DFT results

* 2H-MoSeS: derived from a calculation of masses (PBEsol's bands fitted to HSE06's, with spin-orbit coupling) limited conduction-band DOS effective mass from HSE06 1.94 m_e